Calculated properties

According to r2SCAN, Al3Ni2Ca (Cmcm, No. 63) has a L* value of 73, a CIELAB a* of 2, a b* of -2 and a CIELAB chroma of 3.
According to r2SCAN + spin-orbit coupling, electrons in AlMg2CuSe4 (I-42m, No. 121) has a thermopower at 300 K for a doping level of 1e+18 cm⁻³ of -280 μV K⁻¹, a thermopower at 300 K for a doping level of 1e+19 cm⁻³ of -111 μV K⁻¹ and a thermopower at 300 K for a doping level of 1e+20 cm⁻³ of -29 μV K⁻¹.